Calculated properties

Calculations on tetragonal CsN₂ in I4/mmm with DFT (r2SCAN) yield a cell volume V of 155.0 Å³, a number of formula units Z of 2 and a volume per atom of 25.84 Å³.

Calculations on monoclinic Al₂As₂In₃Sb₃ in Cm with hybrid DFT (HSE06) yield a cell volume V of 597.1 Å³ and a number of formula units Z of 2.